First-principles data

According to DFT-LDA, ScAu4Al (F-43m) has a unit cell volume of 432.4 Å³ and a number of atoms in the cell of 24.
According to SevenNet-0 (machine-learned potential), Eu2SiN2O2 (P-3m1) has a unit cell volume (7 atoms) of 115.9 Å³.
According to rSCAN, MgPt6Pd (Fm-3m) has a unit cell volume of 485.7 Å³, a number of formula units Z of 4 and a volume per atom of 15.18 Å³.
At the r²SCAN+rVV10 level, HgCd2Te2Se (I-4m2) shows a unit cell volume (Z = 2) of 389.8 Å³.